Computed values

r²SCAN gives Ca₂PtSi₃ [Fmmm] a 44 component of the elastic stiffness tensor in Voigt notation of 36.3 GPa, a 55 component of the elastic stiffness tensor in Voigt notation of 67.9 GPa and a 66 component of the elastic stiffness tensor in Voigt notation of 36.2 GPa.

r²SCAN gives CaYRh₄Ge₄ [P4/mmm] a 11 component of the elastic stiffness tensor in Voigt notation of 214 GPa, a 12 component of the elastic stiffness tensor in Voigt notation of 98.2 GPa, a 13 component of the elastic stiffness tensor in Voigt notation of 84.0 GPa, a 33 component of the elastic stiffness tensor in Voigt notation of 196 GPa, a 44 component of the elastic stiffness tensor in Voigt notation of 63.6 GPa and a 66 component of the elastic stiffness tensor in Voigt notation of 95.5 GPa.

r²SCAN gives VRu₆Ga₅ [Immm] a 11 component of the elastic stiffness tensor in Voigt notation of 386 GPa, a 12 component of the elastic stiffness tensor in Voigt notation of 178 GPa, a 13 component of the elastic stiffness tensor in Voigt notation of 144 GPa, a 22 component of the elastic stiffness tensor in Voigt notation of 358 GPa, a 23 component of the elastic stiffness tensor in Voigt notation of 178 GPa and a 33 component of the elastic stiffness tensor in Voigt notation of 387 GPa.

r²SCAN gives BaScPd₂Ga₂ [P3̄m1] a 11 component of the elastic stiffness tensor in Voigt notation of 121 GPa, a 12 component of the elastic stiffness tensor in Voigt notation of 71.0 GPa, a 13 component of the elastic stiffness tensor in Voigt notation of 41.2 GPa, a 33 component of the elastic stiffness tensor in Voigt notation of 87.0 GPa, a 44 component of the elastic stiffness tensor in Voigt notation of 5.5 GPa and a 14 component of the elastic stiffness tensor in Voigt notation of -1.3 GPa.

r²SCAN gives calcium hexaborate [P2₁/c] a 46 component of the elastic stiffness tensor in Voigt notation of 21.0 GPa.

r²SCAN gives ScZrFeCu [F4̄3m] a 11 component of the elastic stiffness tensor in Voigt notation of 157 GPa, a 12 component of the elastic stiffness tensor in Voigt notation of 74.2 GPa and a 44 component of the elastic stiffness tensor in Voigt notation of 45.1 GPa.

r²SCAN gives RbSr4(BO3)3 [Ama2] a 44 component of the elastic stiffness tensor in Voigt notation of 46.1 GPa, a 55 component of the elastic stiffness tensor in Voigt notation of 43.5 GPa and a 66 component of the elastic stiffness tensor in Voigt notation of 38.6 GPa.

r²SCAN predicts that HfZrCo2Sb2 [Pm] has a 44 component of the elastic stiffness tensor in Voigt notation of 76.5 GPa, a 55 component of the elastic stiffness tensor in Voigt notation of 76.4 GPa, a 66 component of the elastic stiffness tensor in Voigt notation of 110 GPa, a 15 component of the elastic stiffness tensor in Voigt notation of -0.1 GPa, a 25 component of the elastic stiffness tensor in Voigt notation of 0.0 GPa and a 35 component of the elastic stiffness tensor in Voigt notation of 0.0 GPa.

r2SCAN+rVV10 predicts that BaAgAuGeS4 [C2] has a 46 component of the elastic stiffness tensor in Voigt notation of -4.0 GPa.

r²SCAN predicts that LuCoSi [Pnma] has a 44 component of the elastic stiffness tensor in Voigt notation of 98.4 GPa, a 55 component of the elastic stiffness tensor in Voigt notation of 76.4 GPa and a 66 component of the elastic stiffness tensor in Voigt notation of 85.7 GPa.

r²SCAN gives Sc₃Au₂Ga₄ [C2/m] a 44 component of the elastic stiffness tensor in Voigt notation of 56.4 GPa, a 55 component of the elastic stiffness tensor in Voigt notation of 52.8 GPa, a 66 component of the elastic stiffness tensor in Voigt notation of 58.4 GPa, a 15 component of the elastic stiffness tensor in Voigt notation of -22.1 GPa, a 25 component of the elastic stiffness tensor in Voigt notation of -11.8 GPa and a 35 component of the elastic stiffness tensor in Voigt notation of -20.9 GPa.

r²SCAN gives Sc₈SnSb₅ [I4̄] a 16 component of the elastic stiffness tensor in Voigt notation of -1.4 GPa.

r²SCAN gives monoclinic BaMo₂TeO₉ a 44 component of the elastic stiffness tensor in Voigt notation of 34.9 GPa, a 55 component of the elastic stiffness tensor in Voigt notation of 27.2 GPa, a 66 component of the elastic stiffness tensor in Voigt notation of 25.6 GPa, a 15 component of the elastic stiffness tensor in Voigt notation of 0.1 GPa, a 25 component of the elastic stiffness tensor in Voigt notation of 3.7 GPa and a 35 component of the elastic stiffness tensor in Voigt notation of -2.0 GPa.

r²SCAN predicts that SrPd₂Ag₄ [I4/mmm] has a 11 component of the elastic stiffness tensor in Voigt notation of 120 GPa, a 12 component of the elastic stiffness tensor in Voigt notation of 95.8 GPa, a 13 component of the elastic stiffness tensor in Voigt notation of 59.7 GPa, a 33 component of the elastic stiffness tensor in Voigt notation of 163 GPa, a 44 component of the elastic stiffness tensor in Voigt notation of 25.6 GPa and a 66 component of the elastic stiffness tensor in Voigt notation of 46.8 GPa.

r²SCAN gives alpha-dibismuth trimolybdenum dodecaoxide a 46 component of the elastic stiffness tensor in Voigt notation of -0.6 GPa.

r²SCAN gives Ba2MgCu3As4 [P-4m2] a 11 component of the elastic stiffness tensor in Voigt notation of 111 GPa, a 12 component of the elastic stiffness tensor in Voigt notation of 54.4 GPa, a 13 component of the elastic stiffness tensor in Voigt notation of 44.4 GPa, a 33 component of the elastic stiffness tensor in Voigt notation of 98.0 GPa, a 44 component of the elastic stiffness tensor in Voigt notation of 52.9 GPa and a 66 component of the elastic stiffness tensor in Voigt notation of 34.1 GPa.